DFT results

compound	symmetry	theory	remark	result
B2 AlPd	Pm-3m	r²SCAN	-	cell volume V (2 atoms) 28.43 Å³
In2BiSbSe4	P2/m	vdW-DF2	-	unit cell volume (Z = 1) 259.6 Å³
hexagonal Al3Ti4	P6/mmm	PET-MAD-S 1.6 (machine-learned potential)	-	unit cell volume (Z = 1) 113.7 Å³
hexagonal AgNSn	P63mc	DFT-LDA	-	unit-cell volume 93.11 Å³; number of formula units Z 2
hexagonal B4NbTi	P6/mmm	r²SCAN	-	unit cell volume (6 atoms) 53.16 Å³
CsCaAs	P4/nmm	rSCAN	-	cell volume V 223.7 Å³; number of formula units Z 2
α-N2SZr2	-	GGA-PBEsol	-	unit-cell volume 71.14 Å³; number of formula units Z 1; volume per atom 14.23 Å³
tetragonal NbO4Zr	P4/mmm	PBE+D3(BJ)-ATM	-	cell volume (6 atoms) 63.79 Å³
rhombohedral InKO2	R-3m	DFT-LDA	-	unit cell volume (hexagonal axes) 198.3 Å³; number of atoms in the cell 12
orthorhombic As2GaIn2N	Imm2	PET-MAD-S 1.6 (machine-learned potential)	-	cell volume (12 atoms) 260.0 Å³
hexagonal AuBa2P2Pd	P-6m2	r²SCAN	-	unit cell volume (6 atoms) 150.6 Å³
orthorhombic InV5	Cmmm	PET-MAD-S 1.6 (machine-learned potential)	-	cell volume V 174.7 Å³; number of formula units Z 2; volume per atom 14.56 Å³
monoclinic CsORbSSeSi	C2/m	r²SCAN+rVV10	-	cell volume V (24 atoms) 716.4 Å³
orthorhombic AsSbSiZn	I212121	r²SCAN	-	volume of the conventional unit cell (16 atoms) 390.3 Å³
PtCu4Au2	I4/mmm	r²SCAN	-	unit cell volume (14 atoms) 212.5 Å³; volume per atom 15.18 Å³
cubic CuMoTiZr	F-43m	DFT-LDA	-	volume of the conventional unit cell 248.3 Å³; number of formula units Z 4
tetragonal SiO2 (silicon dioxide)	P4122	r²SCAN	-	volume of the unit cell 171.2 Å³; number of formula units Z 4
tetragonal Ca4InZn	P4/mmm	r²SCAN	-	unit-cell volume 190.8 Å³; number of atoms in the cell 6
chalcopyrite CdSnP2	I-42d	r²SCAN	-	unit cell volume 408.3 Å³; number of atoms in the cell 16
UTi2O6	C2/m	GGA-PBEsol	-	conventional cell volume 218.1 Å³; number of atoms in the cell 18
tetragonal IrPdTi6	I4/mmm	PET-OMat-S (machine-learned potential)	-	unit cell volume 258.2 Å³; number of formula units Z 2
tetragonal C2PtTh2	I4/mmm	GGA-PBE	-	unit-cell volume (10 atoms) 183.5 Å³
Pt4Ge5	Pmn21	r²SCAN	-	volume of the conventional unit cell 617.4 Å³; number of formula units Z 4
cubic CuIn4	Im-3m	r²SCAN	-	unit-cell volume (10 atoms) 242.0 Å³
In8SeS4Te3	Cmm2	PET-MAD-S 1.6 (machine-learned potential)	-	conventional cell volume (32 atoms) 927.8 Å³; volume per atom 28.99 Å³
roterbärite (BiCuPdSe3)	-	PET-OMat-S+D3(BJ) (machine-learned potential)	doubtful: it relaxed to a cell whose proportions differ from the given one's by over 8%	unit cell volume (Z = 4) 529.1 Å³
Pb2AcPaSe6	R3	r²SCAN+rVV10	-	unit-cell volume (hexagonal axes) 977.4 Å³; number of formula units Z 3; volume per atom 32.58 Å³
orthorhombic IrRu3	Imm2	GGA-PBE	-	cell volume V 111.4 Å³; number of formula units Z 2
orthorhombic CeKSe3Zn	Cmcm	r²SCAN+rVV10	-	unit cell volume 683.5 Å³; number of atoms in the cell 24
cubic CrLiRu2	Fm-3m	GGA-PBEsol	-	unit-cell volume (16 atoms) 191.9 Å³
tetragonal Nb6PtRh	P4/mmm	PET-MAD-S 1.6 (machine-learned potential)	-	unit cell volume 138.6 Å³; number of atoms in the cell 8; volume per atom 17.32 Å³
tetragonal Al4CuZn	I422	GGA-PBE	-	unit cell volume 188.0 Å³; number of atoms in the cell 12